Q: What does DFT-PBEsol give for ordered MgS0.5Se0.5 in C2/c?
A: The energy relative to the Pmmn order is 0.211 meV/atom.